Simulation summary

At the r²SCAN+rVV10 level, monoclinic Cl1 Dy1 H2 O2 [P2_1/m] shows a 1D u_rms(Dy) at 298 K of 0.082 angstrom, a 1D u_rms(O) at 298 K of 0.090 angstrom, a 1D u_rms(H) at 298 K of 0.163 angstrom and a 1D u_rms(Cl) at 298 K of 0.108 angstrom.

According to r²SCAN+U, Ni2MnSnO6 [R3] has a 1D u_rms(Ni) at 298 K of 0.061 angstrom, a 1D u_rms(Mn) at 298 K of 0.052 angstrom, a 1D u_rms(Sn) at 298 K of 0.054 angstrom and a 1D u_rms(O) at 298 K of 0.067 angstrom.

At the r2SCAN level, Mg5CdS6 [C2/m] shows a 1D u_rms(Mg) at 298 K of 0.097 angstrom, a 1D u_rms(Cd) at 298 K of 0.094 angstrom and a 1D u_rms(S) at 298 K of 0.084 angstrom.

At the r2SCAN level, MgTiO3 [P-1] shows a 1D u_rms(Mg) at 298 K of 0.092 angstrom, a 1D u_rms(Ti) at 298 K of 0.082 angstrom and a 1D u_rms(O) at 298 K of 0.097 angstrom.

At the r2SCAN level, cubic Ca2Si (dicalcium silicide) [Fm-3m] shows a 1D u_rms(Ca) at 298 K of 0.108 angstrom and a 1D u_rms(Si) at 298 K of 0.095 angstrom.

At the r²SCAN+U level, CrGeVO6 [P42nm] shows a 1D u_rms(Cr) at 298 K of 0.054 angstrom, a 1D u_rms(Ge) at 298 K of 0.059 angstrom, a 1D u_rms(V) at 298 K of 0.062 angstrom and a 1D u_rms(O) at 298 K of 0.066 angstrom.

At the r²SCAN+rVV10 level, rhombohedral Al2 Mg1 S2 Se2 [R-3m] shows a 1D u_rms(Mg) at 298 K of 0.112 angstrom, a 1D u_rms(Al) at 298 K of 0.098 angstrom, a 1D u_rms(Se) at 298 K of 0.096 angstrom and a 1D u_rms(S) at 298 K of 0.102 angstrom.

According to r2SCAN, hexagonal Ge1 Mn1 Nb1 [P-62m] has a 1D u_rms(Nb) at 298 K of 0.064 angstrom, a 1D u_rms(Mn) at 298 K of 0.072 angstrom and a 1D u_rms(Ge) at 298 K of 0.067 angstrom.

According to r2SCAN, antiperovskite Dy3AlC has a 1D u_rms(Dy) at 298 K of 0.092 angstrom, a 1D u_rms(Al) at 298 K of 0.096 angstrom and a 1D u_rms(C) at 298 K of 0.074 angstrom.

At the r²SCAN+rVV10 level, orthorhombic Hf1 S4 Sr2 [Pbam] shows a 1D u_rms(Sr) at 298 K of 0.098 angstrom, a 1D u_rms(Hf) at 298 K of 0.102 angstrom and a 1D u_rms(S) at 298 K of 0.089 angstrom.

At the r2SCAN level, orthorhombic Ba1 H4 Pt1 [Immm] shows a 1D u_rms(Ba) at 298 K of 0.120 angstrom, a 1D u_rms(Pt) at 298 K of 0.109 angstrom and a 1D u_rms(H) at 298 K of 0.187 angstrom.

According to r2SCAN, monoclinic O17 Sc4 Si5 Sr1 [P2_1/m] has a 1D u_rms(Sr) at 298 K of 0.086 angstrom, a 1D u_rms(Sc) at 298 K of 0.066 angstrom, a 1D u_rms(Si) at 298 K of 0.063 angstrom and a 1D u_rms(O) at 298 K of 0.086 angstrom.

At the r2SCAN level, monoclinic B4 F2 Gd4 O11 [C2/c] shows a 1D u_rms(Gd) at 298 K of 0.068 angstrom, a 1D u_rms(B) at 298 K of 0.068 angstrom, a 1D u_rms(O) at 298 K of 0.077 angstrom and a 1D u_rms(F) at 298 K of 0.104 angstrom.

According to r2SCAN, orthorhombic Cu1 S2 Sc1 [Pnma] has a 1D u_rms(Cu) at 298 K of 0.120 angstrom, a 1D u_rms(Sc) at 298 K of 0.088 angstrom and a 1D u_rms(S) at 298 K of 0.086 angstrom.

According to r2SCAN, half-Heusler TiPtSn has a 1D u_rms(Ti) at 298 K of 0.067 angstrom, a 1D u_rms(Pt) at 298 K of 0.066 angstrom and a 1D u_rms(Sn) at 298 K of 0.069 angstrom.

According to r2SCAN, cubic In3 La1 [Pm-3m] has a 1D u_rms(La) at 298 K of 0.085 angstrom and a 1D u_rms(In) at 298 K of 0.118 angstrom.

According to r2SCAN, D022 VAl3 [I4/mmm] has a 1D u_rms(V) at 298 K of 0.056 angstrom and a 1D u_rms(Al) at 298 K of 0.069 angstrom.

According to r2SCAN, rhombohedral F6 Ga1 Li1 Rb2 [R-3m] has a 1D u_rms(Rb) at 298 K of 0.113 angstrom, a 1D u_rms(Li) at 298 K of 0.140 angstrom, a 1D u_rms(Ga) at 298 K of 0.087 angstrom and a 1D u_rms(F) at 298 K of 0.120 angstrom.

At the r2SCAN level, orthorhombic Ba1 Cu1 O7 Te2 [Ama2] shows a 1D u_rms(Ba) at 298 K of 0.087 angstrom, a 1D u_rms(Cu) at 298 K of 0.078 angstrom, a 1D u_rms(Te) at 298 K of 0.067 angstrom and a 1D u_rms(O) at 298 K of 0.091 angstrom.

At the r²SCAN+rVV10 level, rhombohedral Ag4 Se8 Sn3 [R-3m] shows a 1D u_rms(Ag) at 298 K of 0.164 angstrom, a 1D u_rms(Sn) at 298 K of 0.126 angstrom and a 1D u_rms(Se) at 298 K of 0.127 angstrom.

According to r2SCAN, tetragonal Ag2 P2 Si1 [I-42d] has a 1D u_rms(Ag) at 298 K of 0.145 angstrom, a 1D u_rms(Si) at 298 K of 0.082 angstrom and a 1D u_rms(P) at 298 K of 0.091 angstrom.

At the r²SCAN+rVV10 level, orthorhombic Rb1 Se2 V1 [Fddd] shows a 1D u_rms(Rb) at 298 K of 0.168 angstrom, a 1D u_rms(V) at 298 K of 0.129 angstrom and a 1D u_rms(Se) at 298 K of 0.148 angstrom.

According to r²SCAN+rVV10, monoclinic As3 Ge1 Si2 [C2/m] has a 1D u_rms(Ge) at 298 K of 0.107 angstrom, a 1D u_rms(Si) at 298 K of 0.101 angstrom and a 1D u_rms(As) at 298 K of 0.105 angstrom.